First-principles data

Formula & System & Method & Solute segregation energy ΔE$_{seg}$ referenced to a bulk-like site in Si [eV] & Solute segregation energy ΔE$_{seg}$ referenced to a bulk-like site in Ge [eV] & Solute energy difference (germanium interior minus silicon interior) [eV] \\
\hline
sulfur occupying Ge or Si lattice sites at the interface of germanium on (001)-oriented silicon & 1.69×10¹⁴ per cm² & HSE06 hybrid DFT & 0.01 & 0.01 & 0.00 \\